Cu2MgCa2 (#15) by r2SCAN -> unit cell volume 461.8 Å³, number of atoms in the cell 20
Na5AgAs2 (C2/m) by PET-OMat-S (machine-learned potential) -> volume of the unit cell (16 atoms) 390.0 Å³
W2Ir4CuNi (P4/nmm) by MACE-MPA-0 (machine-learned potential) -> conventional cell volume (16 atoms) 225.1 Å³
Cd7ZnS2Se4Te2 (#44) by HSE06 -> conventional cell volume (32 atoms) 922.2 Å³
As2FeAlO6 (#160) by PBEsol -> unit-cell volume (hexagonal axes, Z = 3) 362.7 Å³
AlZnHf2 (#123) by LDA -> cell volume V (Z = 1) 68.93 Å³
AgLa2F8 (#12) by optB88-vdW -> unit cell volume 356.1 Å³, number of formula units Z 2, volume per atom 16.19 Å³
K2TeS2 (Cmc21) by PBEsol -> unit cell volume (Z = 4) 558.1 Å³
KFeSiO4 (I-4) by r2SCAN+U -> unit cell volume (Z = 2) 229.9 Å³
Bi11Ni7CoZrEr10 (#1) by r2SCAN+rVV10 -> unit cell volume 692.4 Å³, number of formula units Z 1
Be2CaAs2 (#164) by PBEsol -> unit cell volume 86.53 Å³, number of formula units Z 1, volume per atom 17.30 Å³
AgIrCa3 (#69) by r2SCAN -> unit cell volume 1020 Å³, number of formula units Z 8